Computed values

Crystal, Symmetry, Theory, Remark, Magnetic moment per formula unit [μB]
O4TiV, No. 47, r²SCAN, another spin order may be lower, 1.00
FeMnNi4Pt2, No. 47, PBEsol, another spin order may be lower, 9.54
Fe2O3, No. 163, r²SCAN, the magnetic order is undecided, 5.0
CoFe3Sn8, No. 89, r²SCAN, not the ground state, 7.68
Ge2LuMn2, No. 139, HSE06, other calculations of this phase find no net moment, 7.15
Sc2GeAsO2, P21/m, r²SCAN, -, 0.00
Ho8Os6Ir18B5, Pm-3m, r²SCAN, 4f moments left out, 0.00
Ga2Gd, No. 191, PBE, -, 0.00
Co2Ni2PdPt5, No. 10, vdW-DF2, another spin order may be lower, 6.67
CuInMnPd, No. 216, r²SCAN, -, 4.27
Co2NiPd, No. 187, r²SCAN+SOC, another spin order may be lower, 4.82
Fe7Co3, P3m1, PBEsol, doubtful: it relaxed to a cell whose proportions differ from the given one's by over 8%; another spin order may be lower, 4.85
Fe10LuV2, No. 71, PBE, -, 16.50
CoLa6Sn2, No. 38, r²SCAN, -, 0.00
Cu2F3NaS2Si, No. 81, HSE06, -, 0.00
CrO4Pt, No. 109, r²SCAN, -, 2.00